Calculated properties

HSE06 predicts that Ta₃NbVN₅ [P3m1, trigonal] has a volume of the conventional unit cell (Z = 1) of 102.4 Å³.

r²SCAN-L predicts that β-digallium triselenide has a unit cell volume of 508.0 Å³ and a number of formula units Z of 4.